Computed values

According to r2SCAN with HSE06 band edges, La at the Ca position in Ca5Si2O8(CO3) in P21/c, #14 (Wyckoff position 4e (0.04, 0.06, 0.26), at the chemical potential limit most favorable to the defect) has a formation energy with Fermi level in mid gap of 0.34 eV.

At the r2SCAN+rVV10 level, AuTeBr7 in P-1, #2 shows a mean Bader basin volume (Au) of 22.1 Å³, a mean Bader basin volume (Te) of 21.1 Å³ and a mean Bader basin volume (Br) of 36.7 Å³.